Simulation summary

Q: What does r2SCAN meta-GGA give for interstitial hydrogen (H_i) in cubic Ti6Nb21C26 (Fm-3m)?
A: The H binding energy (one added atom) is 0.40 eV, the volume change on inserting one H atom is -0.1 Å3 and the ΔM_tot of the cell on adding one H atom is 0.00 μB.

Task: estimate the r2SCAN meta-GGA result for interstitial hydrogen (H_i) in 6-MnP4 (P-1).
Answer: H binding energy (one added atom) -0.71 eV, volume change on inserting one H atom 6.0 Å3 and ΔM_tot of the cell on adding one H atom 1 μB